DFT results

| crystal | symmetry | method | result |
|---|---|---|---|
| FrBrCl2 | R-3m | r²SCAN+rVV10 | unit-cell volume (hexagonal axes) 397.6 Å³; number of formula units Z 3 |
| monoclinic Hf2NiS4 | No. 8 | MACE-MPA-0+D3(BJ) (machine-learned potential) | volume of the unit cell 256.9 Å³; number of formula units Z 2 |
| Bi3InSn2Se8 | C2/m | r²SCAN+rVV10 | cell volume (Z = 2) 791.8 Å³ |
| rhombohedral InGaO3 | No. 161 | PBEsol | unit cell volume (hexagonal axes, 30 atoms) 331.8 Å³ |